Computed values

Ag$_{2}$Al$_{2}$Te$_{3}$S in C2, Si at the Al position (Si$_{\mathrm{Al}}$), in the growth that favours it most; r2SCAN+rVV10 with HSE06 band edges; defect formation enthalpy with the Fermi energy at midgap: 0.81 eV
Tl$_{2}$Pu$_{2}$Br$_{7}$ in Cmmm; DFT-HSE06; computed E$_{g}$: 0.00 eV
VB$_{4}$ in Pnnm; r2SCAN, from the optical spectrum; Drude plasma energy ħω_p: 5.24 eV
Ag$_{2}$MgSiSe$_{3}$S in Cm; DFT-r2SCAN; E_above_hull: 54 meV atom⁻¹; cohesive energy: 3.47 eV per atom; volumetric mass density: 4.60 g/cc
Y$_{3}$MnGaS$_{7}$ (11$\bar{2}$0) surface in P6$_{3}$, Y termination above YS$_{2}$, from the bulk band edges; DFT-HSE06; surface ionization potential (IP): 4.73 eV
Hf$_{3}$Ir$_{7}$Si$_{4}$ in C2/m; DFT-r2SCAN; mean Bader charge on hafnium atoms: 1.89 e; mean Bader charge on iridium atoms: -1.43 e; mean Bader charge on silicon atoms: 1.09 e
Cu$_{2}$FeO$_{4}$ in Imma; r2SCAN+U; E_above_hull: 80 meV atom⁻¹; volumetric mass density: 5.73 g/cc
SrB4O6F2 in P-1; r2SCAN shifted to the HSE06 gap; long-wavelength refractive index: 1.49; ion-clamped dielectric constant: 2.22; refractive index n (λ = 589 nm): 1.50; double refraction at long wavelengths: 0.076; double refraction for 589 nm light: 0.078; Abbe coefficient: 94
trilithium tantalate in Pmn2$_{1}$; DFT-r2SCAN; spontaneous polarization: 79.0 μC/cm2; upper limit of the energy barrier to polarisation reversal: 27.9 meV atom⁻¹; polar well depth ΔE per atom (upper bound): -25.6 meV atom⁻¹; ideal polarisation reversal field (upper limit): 9.8 MV/cm; energy difference ΔE (non-polar reference minus polar structure): -25.6 meV atom⁻¹
amorphous Ti56Zr44 oxide; r2SCAN+rVV10 (remark: a learned potential made the glass); Cahill-Pohl minimum thermal conductivity at room temperature: 1.2 W/m·K; high-temperature k$_{min}$ from the Cahill model: 1.5 W/m·K; longitudinal sound velocity: 6.64 km s⁻¹; shear-wave velocity V$_{S}$: 3.39 km s⁻¹
BaScAuSe$_{3}$ in P2$_{1}$/m; DFT-PBEsol; formation energy per atom: -1.42 eV per atom
Ni$_{2}$ZrTi in C2/m, 2 + 2 superlattice; EAM (force field) (remark: doubtful: it relaxed to a cell whose proportions differ from the given one's by over 8%); V/N: 15.0 Å³/atom
Pmn21 Cu2MgSiS4(010) on P42/mnm TiO2(100); r2SCAN+rVV10 with HSE06 band edges; ΔE$_{v}$ (Cu$_{2}$MgSiS$_{4}$ relative to TiO$_{2}$): 2.20 eV; ΔE$_{c}$ (Cu$_{2}$MgSiS$_{4}$ relative to TiO$_{2}$): 1.94 eV
MgHg$_{2}$Zn$_{3}$Te$_{6}$ in P3m1, -3.6% biaxial strain in the (10-10) plane, other dimensions held; HSEsol; computed minimum direct energy gap: 1.228 eV
FeCo$_{7}$Rh$_{2}$ in P$\bar{1}$; DFT-r2SCAN; density of electronic states at ε$_{F}$: 0.72 per eV per atom
Nb$_{2}$Co$_{2}$InSb in I$\bar{4}$2d; DFT-r2SCAN; rms thermal displacement of Sb atoms parallel to c at 298 K: 0.062 angstrom; Sb RMS displacement ⊥ c at 298 K: 0.061 angstrom
LaIn$_{8}$ in I4/mmm; DFT-r2SCAN; small-sphere absorption in water over the 400–700 nm range: 6.5 μm²/μm³; small-sphere absorption in water over the 700–1350 nm range: 1.7 μm²/μm³
Pb$_{3}$GeSe$_{4}$ in R3m; r2SCAN+rVV10; E_above_hull: 24 meV atom⁻¹; cohesive energy: 3.56 eV per atom; volumetric mass density: 7.42 g/cc; energy of formation including the spin-orbit interaction: -0.460 eV per atom
K2LiAgTiS4 in P1; DFT (LDA); mixing energy relative to K$_{2}$Ag$_{2}$TiS$_{4}$ and K$_{2}$Li$_{2}$TiS$_{4}$ in the P1 structure: 2.403 meV atom⁻¹
Na3PaHf2Te6 in P-1; r2SCAN+rVV10; protactinium 6d occupation number per atom: 2.7; protactinium 5f occupation number per atom: 1.9; occupied Pa 5f band center relative to the Fermi level: -0.89 eV; hafnium 5d occupation number per atom: 3.0; occupied Hf 5d band center relative to the Fermi level: -2.89 eV; tellurium 5s occupation number per atom: 1.7
Ti$_{5}$Co$_{4}$Al in P4/mmm; DFT (LDA) (remark: doubtful: it relaxed to a cell whose proportions differ from the given one's by over 8%); V/N: 12.9 Å³/atom
Sc2TiO5 in Cmc21; DFT-r2SCAN; max. longitudinal piezo coefficient e: 0.13 C m⁻²; maximum longitudinal piezoelectric strain coefficient: 0.8 pC/N; maximum shear piezoelectric response d$_{shear}$: 2.3 pC/N; magnitude of the piezoelectric charge constant under hydrostatic pressure: 0.2 pC/N; piezoelectric voltage constant g$_{33}$ maximized over crystal orientation: 5.5 mV m/N; maximum k_t²: 0.0 %
wolframite-type ScTaO4 in P2/c, -2.4% uniaxial strain along [010]; PET-MAD-S 1.6 (machine-learned potential); V/N: 11.5 Å³/atom
Hf$_{2}$Ti$_{3}$N$_{4}$ in P$\bar{3}$m1; DFT-r2SCAN; V/N: 11.5 Å³/atom
hexagonal NaO(10$\bar{1}$0) covered by cubic Nb$_{3}$Sn(110); r2SCAN+rVV10 (remark: this method failed a lab check: work of separation); work of separation per unit area: 4.59 J/m²
amorphous lanthanum-oxygen (40 at.% La and 60 at.% O), P at the O position (P$_{\mathrm{O}}$); DFT-HSE06 (remark: this method missed its lab check; a learned potential made the glass); 1σ site-to-site variation in the vertical trap level above E$_{V}$, charge state change 0 to +1: 0.21 eV; 1σ site-to-site variation in the vertical trap level above E$_{V}$, charge state change 0 to -1: 0.20 eV; 1σ site-to-site variation in the vertical trap level above E$_{V}$, charge state change -1 to 0: 0.13 eV
NiGeTeO6 in P-31c; r2SCAN+U and HSE06; frequency of the strongest IR mode: 549 cm^-1; intensity of the strongest IR band: 2173 km/mol; ΣI_IR: 5668 km/mol; highest polar LO phonon frequency: 757 cm^-1
chalcocyanite (copper sulphate), (0 1 0) surface, half a plane of Cu termination above O; DFT-r2SCAN; local magnetic moment of the topmost Cu atoms: 0.59 μ_B
Y3MoO6 in R-3; r2SCAN+U; C$_{15}$: 3.0 GPa
CdHg2Zn3Se6 in Pmm2; evGW0@r2SCAN; computed E$_{g}$: 1.10 eV
ReCoGe in P-62m; DFT-HSE06 (remark: doubtful); V/N: 13.1 Å³/atom
Ca$_{2}$IrInC in P4/mmm; DFT-r2SCAN; density of electronic states at ε$_{F}$: 0.24 per eV per atom